Calculated properties

DFT-r2SCAN run on tetragonal TiMo3Sn2 (space group P42/mmc) finished: cell volume = 414.2 Å³, number of formula units Z = 4, volume per atom = 17.26 Å³
LDA+U run on SrNiF6 (space group R-3) finished: cell volume (hexagonal axes, 24 atoms) = 282.9 Å³
PET-OMAD-S (machine-learned potential) run on tetragonal Sr2TeSe (space group P4/mmm) finished: unit cell volume = 132.3 Å³, number of atoms in the cell = 4
AM05 run on nantokite (CuCl) finished: cell volume (Z = 4) = 150.9 Å³, volume per atom = 18.86 Å³
PET-MAD-S 1.6 (machine-learned potential) run on GeSn4S2Te3 (space group I4/mmm) finished: volume of the conventional unit cell (20 atoms) = 568.0 Å³
DFT-PBEsol run on monoclinic Cd4S3Se (space group Pc) finished: cell volume (16 atoms) = 410.1 Å³
r2SCAN+D4 run on triclinic SbS2F7 (space group P1) finished: cell volume V (10 atoms) = 170.6 Å³
PET-OMat-S (machine-learned potential) run on orthorhombic La4IrZn3 (space group Fmmm) finished: volume of the conventional unit cell (Z = 4) = 824.7 Å³, volume per atom = 25.77 Å³
DFT-HSE06 run on Sc2TeO6 (space group P321) finished: cell volume (27 atoms) = 318.3 Å³
DFT-r2SCAN run on monoclinic NbWGe2Si2 (space group C2/m) finished: conventional cell volume = 177.7 Å³, number of atoms in the cell = 12
TM run on cubic Mg4Te3O (space group P-43m) finished: unit-cell volume (Z = 1) = 207.0 Å³, volume per atom = 25.87 Å³
EAM (force field) run on khatyrkite (Al2Cu) finished: unit cell volume = 189.1 Å³, number of formula units Z = 4, volume per atom = 15.75 Å³